DFT results

Crystal; Space group; Functional; Result
rhombohedral Rb₃Au₃Sb₂; No. 166; r2SCAN meta-GGA; volume of the unit cell (hexagonal axes, Z = 3) 807.8 Å³
RbPaSnS4; Imma; r2SCAN+rVV10; volume of the conventional unit cell (Z = 4) 829.1 Å³
chalcostibite CuSbS2; Pnma; r2SCAN meta-GGA; "conventional cell volume (Z = 4) 334.7 Å³; volume per atom 20.92 Å³"
monoclinic Pb₂SiS₄; No. 11; PET-OMat-S (machine-learned potential); volume of the conventional unit cell (Z = 2) 360.8 Å³
monoclinic (As₄S₄)(NH₃)₂; No. 5; r2SCAN+D4; "unit cell volume 593.6 Å³; number of formula units Z 2"
monoclinic LuSb₃O₈; No. 5; r2SCAN+rVV10; "unit cell volume 298.3 Å³; number of atoms in the cell 24"
Lu2ZnSe4; Fd-3m; r2SCAN+rVV10; "conventional cell volume 1417 Å³; number of formula units Z 8"
orthorhombic ZnGa₃; No. 65; DFT (PBEsol); "unit cell volume 135.1 Å³; number of formula units Z 2; volume per atom 16.89 Å³"
Pb2HfZrO6; P4/mmm; DFT (PBEsol); "conventional cell volume 140.4 Å³; number of formula units Z 1; volume per atom 14.04 Å³"
trigonal MgZn₅S₆; No. 156; DFT (PBEsol); "unit-cell volume 236.3 Å³; number of formula units Z 1"
hexagonal Pd₃Au₃Ag; No. 176; EAM (force field); volume of the unit cell (14 atoms) 223.9 Å³
CsAgAu2Se2; C2/c; HSE06 hybrid DFT; "volume of the conventional unit cell 835.8 Å³; number of atoms in the cell 24"
rock salt NaH; -; DFT (PBEsol); "unit cell volume 110.2 Å³; number of atoms in the cell 8"
BeInAlSe4; I-4; r2SCAN meta-GGA; volume of the unit cell (Z = 2) 337.0 Å³
cubic WMn₂Ga; No. 225; HSE12; "unit cell volume 243.0 Å³; number of atoms in the cell 16"
rhombohedral V₃Mo₃Ni₂; No. 155; DFT (PBEsol); "volume of the conventional unit cell (hexagonal axes) 316.4 Å³; number of atoms in the cell 24"
rhombohedral ZnSn(BO₃)₂; No. 148; HSE06 hybrid DFT; "conventional cell volume (hexagonal axes) 290.1 Å³; number of atoms in the cell 30"
β-BaZn₂As₂; No. 139; rSCAN; "unit cell volume 230.2 Å³; number of formula units Z 2"
C16 Zr₂Ni; No. 140; MACE-MPA-0 (a learned potential that was trained on PBE), at its own relaxed structure and not DFT's; "cell volume 224.4 Å³; number of formula units Z 4; volume per atom 18.70 Å³"
orthorhombic CrOF; No. 31; r2SCAN+U+rVV10; "unit cell volume 62.52 Å³; number of formula units Z 2"
cubic La₂O₃; No. 206; DFT (PBE); volume of the conventional unit cell (80 atoms) 1483 Å³
monoclinic ZrSi; No. 11; DFT-LDA; cell volume (4 atoms) 67.52 Å³
WC-type TaN; -; DFT (PBE); "unit-cell volume 21.83 Å³; number of atoms in the cell 2"
orthorhombic Al₄P₃Sb; No. 38; PET-OMat-S+D3(BJ) (machine-learned potential); "unit cell volume 355.6 Å³; number of formula units Z 2"